DFT results

According to r2SCAN+rVV10, a bilayer with Mo<sub>0.5</sub>W<sub>0.5</sub>Se<sub>2</sub> on top of antimonene has an interfacial binding energy (E<sub>b</sub>) of 13.9 meV/Å², a vdW gap width of 3.69 Å and an interface dipole barrier of 0.0195 eV.
According to r2SCAN, LaCuGa<sub>3</sub> (space group #107) has an elastic stiffness C11 of 146 GPa, an elastic stiffness C12 of 41.9 GPa, an elastic stiffness C13 of 68.0 GPa, an elastic stiffness C33 of 133 GPa, an elastic stiffness C44 of 61.5 GPa and an elastic stiffness C66 of 53.6 GPa.
According to r2SCAN, ZnMn2Se4 (space group Fd-3m) has a PDOS(E<sub>F</sub>) of zinc 3d orbitals per eV per atom of Zn of 0.015, a PDOS(E<sub>F</sub>) of manganese 3d orbitals per eV per atom of Mn of 0.36 and a PDOS(E<sub>F</sub>) of selenium 4p orbitals per eV per atom of Se of 0.46.
At the r2SCAN level, Sr<sub>3</sub>C<sub>3</sub>Te (space group #187) shows a Frohlich constant for electrons of 2.97, an E<sub>b</sub> (electron polaron) of 91 meV, an electron effective mass including polaronic renormalisation of 2.1 m_e, a Fröhlich polaron coupling constant for holes of 2.15, a polaron binding energy for holes of 65 meV and a hole-polaron mass m<sub>pol</sub> of 0.99 m_e.
According to HSE06, the (0 0 1) surface of SrAu<sub>2</sub>SiTe<sub>4</sub> (space group #23) (outermost layer 2 Te, subsurface SrAu<sub>2</sub>Si, from the bulk band edges) has a surface EA of 4.60 eV.
According to MS-B86bl, ScHf<sub>4</sub>N<sub>4</sub> (space group #87) (remark: doubtful: it includes the strain energy of another functional's geometry) has an E<sub>form</sub> of -1.53 eV/atom.
According to r2SCAN+U and HSE06, ZnNiAlO<sub>4</sub> (space group #15) has an electronic part of the relative permittivity (ε<sub>el</sub>) of 4.56, an ε<sub>0</sub> − ε<sub>∞</sub> of 4.68, an index of refraction (n) of 2.14, a refractive index anisotropy (Δn) of 0.223, a below-gap reflectance of 0.131 and a clamped-ion polarisability of 8.72 Å³ per formula unit.
According to r2SCAN+rVV10, BiAuBr<sub>6</sub> (space group #2) has an energy above the convex hull of 0.0 meV per atom, a crystal binding energy relative to isolated atoms of 2.41 eV/atom, a crystallographic density D<sub>x</sub> of 5.92 g cm⁻³ and a heat of formation with spin-orbit effects included of -0.459 eV/atom.
At the r2SCAN level, LiScOS (space group #14) shows a m<sub>e</sub>* of 2.10 m_e.
At the HSE06 level, the (100) surface of Sr2AlSbO6 (space group Fm-3m) (ending in Sr2O2 over AlSbO4, from the bulk band edges) shows a surface EA of 0.71 eV.
At the rev-vdW-DF2 level, CuV2S4 (space group Fd-3m) shows a cell volume per atom of 16.7 Å3/atom.
According to Boltzmann equation in r2SCAN, AlSbO<sub>4</sub> (space group #109) (temperature: 300) has an average κ<sub>L</sub> at 300 K (BTE, r2SCAN) of 28.57 W/(m K), a κ<sub>lat</sub> along the lowest-conductivity axis (T = 300 K, r²SCAN) of 27.2 W/(m K), a κ<sub>L</sub>,max/κ<sub>L</sub>,min at 300 K (r2SCAN, BTE) of 1.15, a mean phonon Γ/ω at 300 K (r2SCAN BTE) of 0.74 % and a fractional contribution of intermode tunnelling to κ<sub>ph</sub> at T = 300 K from the phonon Boltzmann equation in r2SCAN of 1.82 %.